First-principles data

- ordered Cd0.25Zn0.75Se (#38): r2SCAN meta-GGA slope of the CB edge energy vs. temperature at room temperature in a fixed cell -0.14 meV/K, CBM ZPR (fixed lattice) -23 meV, CBM renormalization at room temperature without thermal expansion -56 meV